DFT results

According to HSE06 with spin–orbit coupling, hole carriers in NH4VO2(SO4)·3H2O (P2_1) (remark: The holes are so heavy that they may hop rather than move in bands, which the calculation assumes) has a thermoelectric power at 600 K and a carrier density of 1e+18 cm⁻³ of 822 μV K⁻¹, a thermoelectric power at 600 K and a carrier density of 1e+19 cm⁻³ of 623 μV K⁻¹, a thermoelectric power at 600 K and a carrier density of 1e+20 cm⁻³ of 425 μV K⁻¹ and a thermoelectric power at 600 K and a carrier density of 1e+21 cm⁻³ of 224 μV K⁻¹. According to r2SCAN+rVV10, 1L phosphorene supported on RuAl(110) (remark: the sheet didn't stay whole) has an unrelaxed separation energy per unit area of 3.949 J/m2, an interfacial spacing of 2.086 Å, a work function Φ of the contact of 4.864 eV and a sheet-induced vacuum level shift of -0.459 eV. According to DFT-r2SCAN, K2Sr2TeO6 (C2/m) has a formation enthalpy of -2.12 eV atom⁻¹. At the DFT-r2SCAN level, MnP-type IrSi shows a worst-axis ρ_0λ of 68.0 ×10⁻¹⁶ Ω m². According to r2SCAN+rVV10, amorphous P13Te76Se11 (remark: a learned potential made the glass) has a density of 5.358 g cm⁻³, an E of 19.279 GPa, an average coordination number Z of 2.320, a mean bond length ⟨d⟩ of 2.701 Å and a per-atom formation energy of 0.125 eV atom⁻¹. According to DFT-HSE06, a niobium substitutional on hafnium in amorphous Hf–Si–N–O (18.2 at.% Hf, 18.2 at.% Si, 18.2 at.% N and 45.5 at.% O) (remark: this method missed its lab check in oxides; a learned potential made the glass) has a 1σ site-to-site variation in the vertical trap level above E_V, charge state change +1 to 0 of 0.13 eV, a 1σ site-to-site variation in the vertical trap level above E_V, charge state change 0 to +1 of 0.44 eV and a 1σ site-to-site variation in the vertical trap level above E_V, charge state change -1 to 0 of 0.38 eV. According to DFT-r2SCAN, MgIrCu (Imma) has a volume dependence of the magnetic moment, ∂ln m/∂ln V of 1.95 and a bulk modulus of elasticity of 153 GPa. According to DFT-r2SCAN, RhTaO4 (Cmmm) has an absorptive part of the interband relative permittivity at 0.5 eV of 0.03, an absorptive part of the interband relative permittivity at 0.75 eV of 0.04, an absorptive part of the interband relative permittivity at 1 eV of 0.17, an absorptive part of the interband relative permittivity at 1.25 eV of 0.49, an absorptive part of the interband relative permittivity at 1.5 eV of 1.6 and an absorptive part of the interband relative permittivity at 2 eV of 2.5. According to r2SCAN+rVV10 with HSE06 band edges, Li on Mg's site in Er2MgSe4 (Fd-3m) (in the growth that favours it most) (remark: further charges may be stable) has an E_f(q = 0, E_F = E_VBM) of 1.13 eV and an E_f(q = -1, E_F = E_VBM) of 1.35 eV. According to DFT-PBEsol, CaNb2O6 (C2/m) has a low-frequency dielectric constant of 16.1. Experiment gives CaNb2O6 (Pbcn) a static permittivity of 22.8 (298 K, component 11, at 5-500 kHz). According to rSCAN, CuInSe2 (P-4m2) ((001) biaxial strain, ε = -1.5%) has a strain energy per atom of 2.212 meV atom⁻¹ and an average in-plane normal stress (+ tensile, − compressive) of -1.002 GPa. According to DFT-HSE06, the (11-20) surface of Mg6Pd2Zn (P-3m1) (6.9 Å film) (remark: doubtful: it includes the strain energy of another functional's geometry) has a surface energy of 0.86 J/m2.